At the HSE06 level, Mn2ReCdGe2 [Cccm] shows an electronic density of states near the Fermi level (within about 0.4 eV) of 0.357 states/eV per atom, a spin polarisation of the electronic states near the Fermi level of -59.78 %, a maximum local spin moment of 4.177 μB and a mixing enthalpy with respect to P6/mmm Mn3CdGe2 and P6/mmm Re3CdGe2 of -63.46 meV per atom. According to r2SCAN+rVV10, C10H15AuClOP [P-1] has a mean Bader atomic volume of gold of 29.5 Å³, a mean Bader atomic volume of hydrogen of 6.4 Å³, a mean Bader atomic volume of carbon of 10.6 Å³, a mean Bader atomic volume of phosphorus of 8.3 Å³, a mean Bader atomic volume of oxygen of 17.1 Å³ and a mean Bader atomic volume of chlorine of 29.3 Å³. At the r2SCAN level, Pu3AsO3 [R-3] shows a DOS at EF with SOC of 0.87 per eV per atom. At the r2SCAN level, Zr5Zn2 [C2/c] shows a density of electronic states at εF of 0.66 per eV per atom. At the PBEsol+U level, FeHfF6 [Immm] shows a frequency of the highest polar LO mode of 613 1/cm. At the r2SCAN+rVV10 level, Sr3BiP [Pm-3m] shows an average electron effective mass of 0.07 mₑ. At the r2SCAN+rVV10 level, C4N4Te [P212121] shows a mass per unit volume of 2.71 g cm⁻³, an E_compound − E_competing phases of 544 meV per atom and a cohesive energy of 5.31 eV/atom. At the r2SCAN+rVV10 level, K2SnAs2Se6 [P-3] shows an E above hull of 0.0 meV per atom, a cohesive energy of 3.18 eV/atom, a mass per unit volume of 4.32 g cm⁻³ and a formation energy with SOC of -0.660 eV/atom. At the r2SCAN+U level, the (201) facet of Ca2VO4 [Pbam] (top layer Ca, then O) shows an occupied surface-state energy referenced to the valence band top of 0.65 eV and a mean in-plane tensile surface stress of 0.7 N/m. According to r2SCAN, LaInGaSn [Pmmm] has a Bader partial charge averaged over La sites of 1.28 e, a Bader partial charge averaged over In sites of -0.22 e, a Bader partial charge averaged over Ga sites of -0.45 e and a Bader partial charge averaged over Sn sites of -0.60 e. According to r2SCAN, Ni6SbTe2 [I4mm] has a DOS at EF with SOC of 0.63 per eV per atom. At the r2SCAN level, amorphous As16Se84 (remark: a learned potential made the glass) shows a dielectric constant κ (static) of 9.757. At the r2SCAN with HSE06 band edges level, interstitial H in Cs2C2O4 [P21/c] (in the growth that favours it most) shows an E_form at the VBM (q = +1) of -0.81 eV, an E_form at the VBM (q = 0) of 2.63 eV and an E_form at the VBM (q = -1) of 5.34 eV. According to r2SCAN, AcSc(BO3)2 [R-3] has a K/G of 2.79, a longitudinal wave velocity of 6.16 km s⁻¹, a shear wave velocity of 3.03 km s⁻¹, a Debye velocity of 3.41 km s⁻¹, a Debye temperature TD of 440 K and a glass limit of κ_lat of 1.3 W/(m·K). At the r2SCAN level, Sc4InC2Bi [P-6m2] shows a worst-axis ρ0λ of 417 ×10⁻¹⁶ Ω m². According to r2SCAN+U, LTT Pr2NiO4 (for T = 300 K) has a frequency at which the normalised accumulated lattice thermal conductivity for 100 nm crystallites reaches 50% of 71 1/cm and a frequency at which the normalised accumulated lattice thermal conductivity for 100 nm crystallites reaches 90% of 300 1/cm. At the HSE06+D3 level, Ga6W7(PO4)6Te14 [P3] shows a calculated VBM–CBM gap of 1.7 eV. According to r2SCAN+rVV10, SnSe3 [P21/m] has a net magnetization of 0.0 μ_B/atom. At the r2SCAN level, beta-TeO3 (under 4 GPa) shows a dilatation ΔV/V of -3.418 %. At the r2SCAN level, TiNi4Al3 [P4/mmm] shows a shear modulus μ of 82.0 GPa, a tensile modulus of 213 GPa, a Poisson ratio (ν) of 0.30, a mass per unit volume of 6.21 g cm⁻³, a bulk modulus of 177 GPa and an elastic anisotropy (universal index) of 1.2. According to r2SCAN, LaMgPd2Ga2 [P-3m1] has an elastic stiffness constant C11 of 162 GPa, an elastic stiffness constant C12 of 69.7 GPa, an elastic stiffness constant C13 of 54.9 GPa, an elastic stiffness constant C33 of 125 GPa, an elastic stiffness constant C44 of 32.4 GPa and an elastic stiffness constant C14 of 22.5 GPa. At the r2SCAN+rVV10 level, CdIn2Po4 [I-4] shows an average electron effective mass of 0.04 mₑ. At the r2SCAN level, MgNb2N3 [P63/mmc] (remark: the magnetic order is undecided) shows a maximum local magnetic moment of 0.10 μB, a Js of 0.10 T, a magnitude of the spin polarisation of the Fermi-level density of states of 37 % and a ferromagnetic stabilization energy relative to the lowest competing magnetic order of 4 meV per magnetic atom. At the r2SCAN level, La2Al3Si4 [Cmce] shows a volume-specific absorption cross-section σ_abs/V of a small sphere in H₂O (400–700 nm) of 9.6 μm²/μm³ and a volume-specific absorption cross-section σ_abs/V of a small sphere in H₂O (700–1350 nm) of 3.1 μm²/μm³.